NbAsO$_3$ (P2$_1$/m) was studied in r²SCAN+rVV10, where its calculated E$_g$^dir equals 1.37 eV.
NbRh$_2$Al$_6$ (Fmmm) was studied in DFT (PBEsol), where its enthalpy of formation equals -0.53 eV atom⁻¹.
ZnFeGeO$_4$ (P4$_1$22) was studied in r²SCAN+U, where its shortest Ge–O bond length equals 1.88 Å, its shortest Fe–O bond length equals 1.98 Å and its shortest Zn–O bond length equals 2.07 Å.
HfTiZn$_2$ (P4/mmm) was studied in r2SCAN meta-GGA, where its unscreened plasma frequency equals 2.19 eV, its r.m.s. Fermi speed equals 3.57 ×10⁵ m/s, its electrical resistivity times electron MFP equals 38.2 ×10⁻¹⁶ Ω m², its lowest Drude plasma frequency equals 2.15 eV, its highest plasma frequency ω$_p$ in any direction equals 2.22 eV and its ρλ product along the best axis equals 37.9 ×10⁻¹⁶ Ω m².
Free carriers (electrons) in Sr$_2$Mg(BO$_3$)$_2$ (R$\bar{3}$m) was studied in HSE06 with spin–orbit coupling, where its S (300 K, doping 1e+18 cm⁻³) equals -408 μV K⁻¹, its S (300 K, doping 1e+19 cm⁻³) equals -217 μV K⁻¹ and its S (300 K, doping 1e+20 cm⁻³) equals -71 μV K⁻¹.
Within r2SCAN meta-GGA, LaAgAuSi$_2$ (I$\bar{4}$m2) is found to have a wavelength of the reflectance dip of 690 nm and a dip reflectivity R$_{dip}$ of 44 %.
The (1 1 0) facet of In$_5$AsP$_4$ (Cmc2$_1$) was studied in r²SCAN+rVV10, where its γ$_{surf}$ equals 0.74 J m⁻².
Within r2SCAN meta-GGA, Pr(SO$_4$)(OH) (P2$_1$/c) (at 300 K) is found to have a lattice thermal conductivity along the a axis within a single 100 nm grain of 2.3 W/(m K), an intragrain lattice thermal conductivity along b for a grain size of 100 nm of 1.7 W/(m K) and a lattice contribution to the thermal conductivity along c within one grain of size 100 nm of 1.8 W/(m K).
RbBe2F5 (C2) was studied in r2SCAN meta-GGA, where its peak center of the strongest Raman line equals 389 cm^-1, its Raman peak area percent (strongest line) equals 40, its Raman efficiency (strongest line) equals 5.3 ×10⁻⁹ per cm per sr, its Raman efficiency (total) equals 13 ×10⁻⁹ per cm per sr and its mean optical dielectric constant equals 1.84.
Within r2SCAN meta-GGA, Mn$_3$Ru (Cmcm) is found to have a bulk modulus B$_0$ of 126 GPa.
Mg$_4$Zr (I4/mmm) was studied in r2SCAN meta-GGA, where its C11 equals 95.1 GPa, its C12 equals 20.5 GPa, its C13 equals 39.2 GPa, its C33 equals 62.6 GPa, its C44 equals 61.1 GPa and its C66 equals 20.1 GPa.
Within r2SCAN meta-GGA, FeAlO$_4$ (P2$_1$/c) (on the lattice of RuAlO4) is found to have a mean distance to the closest neighbouring atom of 1.874 Å and a ⟨d$_{NN}$⟩ (Fe site, 6-fold coordination) of 1.896 Å.